Calculated properties

Compound, Space group, System, Method, Remark, Result
HfSiO4, I41/amd, P on Si's site, PBE0, some electrons of P_Si(-5) may be the host's own; P_Si(-5) may not be converged, metastable transition level above valence band (-4/-5) 6.91 eV
monoclinic HfO2, No. 14, carbon–nitrogen complex (C_{O}–N_{O}), HSE06 hybrid DFT, the host may rearrange around C_O–N_O(+5); a level of C_O–N_O may be missing, metastable transition level above valence band (+5/+4) 3.29 eV; metastable transition level below conduction band (+5/+4) 2.39 eV
GaN, -, fluorine atom occupying a nitrogen lattice site (F_{N}), HSE06 hybrid DFT, -, metastable transition level above valence band (+2/+1) 2.89 eV; metastable transition level below conduction band (+2/+1) 0.31 eV; metastable transition level above valence band (+1/0) 2.48 eV; metastable transition level below conduction band (+1/0) 0.72 eV
β-Ga2O3, -, chlorine–sulfur complex (Cl_{O}–S_{O}), HSE06 hybrid DFT, Cl_O–S_O(+5) may not be converged, metastable transition level above valence band (+5/+4) 1.58 eV; metastable transition level below conduction band (+5/+4) 2.60 eV
monoclinic ZrO2, P21/c, Al on Zr's site next to Mg on Zr's site, HSE06 hybrid DFT, the host may rearrange around Al_Zr–Mg_Zr(-1), metastable transition level above valence band (-1/-2) 2.30 eV; metastable transition level below conduction band (-1/-2) 2.90 eV
hexagonal La2O3, No. 164, germanium–silicon complex (Ge_{La}–Si_{La}), HSE06 hybrid DFT, some electrons of Ge_La–Si_La(-4) may be the host's own; Ge_La–Si_La(-4) may not be converged; the host may rearrange around Ge_La–Si_La(-4), metastable transition level above valence band (-3/-4) 4.18 eV; metastable transition level below conduction band (-3/-4) 1.12 eV
MgO, -, lithium–hydrogen complex (Li_{Mg}–H_{i}), HSE06 hybrid DFT, -, metastable transition level above valence band (0/-1) 6.45 eV; metastable transition level below conduction band (0/-1) 0.10 eV; metastable transition level above valence band (-1/-2) 4.78 eV; metastable transition level below conduction band (-1/-2) 1.76 eV